The (010) surface of monoclinic AgPdSr$_{2}$ in #11 (9.2 Å thin film) was studied in hybrid DFT (HSE06) (remark: doubtful: it includes the strain energy of another functional's geometry), where its surface energy equals 0.59 J/m². Within DFT (PBEsol), the (100) surface of Au3Cu in I4/mmm (9.9 Å film) is found to have a surface energy of 1.30 J/m². Within DFT (r2SCAN), the (10-11) surface of HfTiAl in P63/mmc is found to have a surface energy of 2.20 J/m². The (10$\bar{1}$0) surface of hexagonal CrV$_{2}$B$_{6}$ in #191 (17.8 Å thin film) was studied in DFT (PBEsol), where its surface energy equals 3.42 J/m². Within DFT (r2SCAN), the (011) surface of monoclinic Sr$_{3}$Si$_{4}$P$_{6}$ in #11 (outermost layer Sr, subsurface Sr and SiP$_{2}$) is found to have a surface energy of 0.60 J/m². Within DFT (r2SCAN), the (010) surface of orthorhombic Sn$_{2}$Au in #61 (outermost layer Sn, subsurface Au) is found to have a surface energy of 0.70 J/m². The (102) surface of AgHg2AlTe4 in I-42m was studied in DFT (r2SCAN), where its surface energy equals 0.25 J/m². The (11$\bar{2}$0) surface of hexagonal KICl$_{2}$ (potassium dichloroiodate(I)) in #194 (12.5 Å thin film) was studied in SevenNet-0 (machine-learned potential), where its surface energy equals 0.08 J/m². Within DFT (r2SCAN), the (001) surface of Mg4In3Ga2 in C2/m (8.9 Å film) is found to have a surface energy of 0.62 J/m². The (111) surface of cubic Ru$_{12}$W$_{13}$Mg$_{4}$ in #217 was studied in DFT (r2SCAN), where its surface energy equals 2.69 J/m². Within DFT (r2SCAN), the (021) surface of orthorhombic MoY$_{2}$N$_{4}$ in #62 is found to have a surface energy of 1.63 J/m². Within r²SCAN+rVV10, the (331) surface of cubic Tc$_{2}$VAs in #225 is found to have a surface energy of 2.40 J/m². The (01$\bar{1}$2) surface of rhombohedral TaC (tantalum monocarbide) in #166 was studied in DFT (r2SCAN), where its surface energy equals 2.33 J/m². Experimentally, TaC (phase not stated) has a mean surface energy of 1.29 J/m² (1373 K). The (211) surface of orthorhombic Ti$_{3}$Zr in #59 was studied in DFT (r2SCAN), where its surface energy equals 1.97 J/m². Within DFT (r2SCAN), the (001) surface of orthorhombic V$_{2}$TaGe$_{6}$ in #21 (19.8 Å thin film) is found to have a surface energy of 1.42 J/m². The (100) surface of IrAu8 in I4/mmm was studied in DFT (r2SCAN), where its surface energy equals 1.15 J/m². Within DFT (r2SCAN), the (001) surface of orthorhombic Hg$_{2}$PdK$_{3}$ in #62 (remark: perhaps lowered by a distortion) is found to have a surface energy of 0.26 J/m². Within DFT (r2SCAN), the (001) surface of LiGaSi2O6 in C2/c (9.9 Å film) is found to have a surface energy of 1.53 J/m². Within DFT (r2SCAN), the (001) surface of triclinic YNdB$_{2}$N$_{4}$ in #1 (different surface termination) is found to have a surface energy of 1.50 J/m². Within r²SCAN+rVV10, the (100) surface of CuAu-I-type Ga$_{2}$SbAs is found to have a surface energy of 0.72 J/m². The (331) surface of cubic OsNbTa$_{2}$ in #225 was studied in DFT (r2SCAN), where its surface energy equals 3.08 J/m². Within DFT (r2SCAN), the (021) surface of orthorhombic Li$_{4}$Si$_{2}$H in #65 (outermost layer half a plane of Li, subsurface Li and Si) is found to have a surface energy of 0.71 J/m². The (001) surface of Hf4ZnGa11 in P4mm was studied in DFT (r2SCAN), where its surface energy equals 1.28 J/m². Within DFT (r2SCAN), the (10$\bar{1}$1) surface of rhombohedral Pb$_{8}$LiK$_{7}$O$_{12}$ in #146 is found to have a surface energy of 0.38 J/m². The (100) surface of monoclinic Nb$_{5}$HfC$_{4}$ in #12 (6.6 Å thin film) was studied in r²SCAN+SOC, where its surface energy equals 2.28 J/m². Within DFT (r2SCAN), the (112) surface of tetragonal Tl$_{2}$Be$_{15}$Ge$_{15}$P$_{32}$ in #81 (remark: may be polar) is found to have a surface energy of 1.12 J/m². The (112) surface of Ba3SiO5 in I4/mcm was studied in DFT (r2SCAN) (remark: may be polar), where its surface energy equals 1.47 J/m². The (101) surface of monoclinic Nb$_{5}$ZrC$_{5}$ in #12 (outermost layer Nb5ZrC5, subsurface Nb5ZrC5) was studied in DFT (r2SCAN), where its surface energy equals 1.89 J/m². Within DFT (r2SCAN), the (111) surface of cubic InPt$_{4}$Hf$_{4}$Sb$_{3}$ in #215 is found to have a surface energy of 1.08 J/m². Within DFT (r2SCAN), the (10$\bar{1}$4) surface of rhombohedral Al$_{3}$Ca in #166 is found to have a surface energy of 0.90 J/m². Within DFT (r2SCAN), the (010) surface of monoclinic NbCa$_{7}$Si$_{4}$O$_{17}$F in #7 (outermost layer half a plane of O, subsurface O, 2 O (out of 3 O), half a plane of O and Si) is found to have a surface energy of 1.53 J/m². The (10$\bar{1}$0) surface of hexagonal AlBe$_{3}$CuO$_{5}$ in #186 was studied in r²SCAN+U, where its surface energy equals 1.37 J/m².